Calculated properties

Co₃InC (Pm3̄m, no. 221) by AM05 -> unit-cell volume (Z = 1) 53.75 Å³, volume per atom 10.75 Å³
Cd₄SeSTe₂ (I4̄, no. 82) by HSE -> unit-cell volume (16 atoms) 496.2 Å³, volume per atom 31.01 Å³
Ca₈CoCu₇Sn₈ (P3m1, no. 156) by r²SCAN -> unit-cell volume (Z = 1) 532.1 Å³
ordered Mg₁.₅Cd₁.₅Sb₂ (P4̄2m, no. 111) by GGA-PBEsol -> unit-cell volume (10 atoms) 294.1 Å³
Cs₂Rb₂BeAsP (R3m, no. 160) by r2SCAN+D4 -> unit-cell volume (hexagonal axes) 831.7 Å³, number of formula units Z 3, volume per atom 39.60 Å³
Ba₂CuNiGe₆ (Amm2, no. 38) by r²SCAN -> unit-cell volume (20 atoms) 415.2 Å³, volume per atom 20.76 Å³
B₅P₂NSb₂ (R3m, no. 160) by GGA-PBEsol -> unit-cell volume (hexagonal axes, 30 atoms) 390.9 Å³
NaYSSe (R3m, no. 160) by GGA-PBEsol -> unit-cell volume (hexagonal axes, 12 atoms) 280.9 Å³, volume per atom 23.41 Å³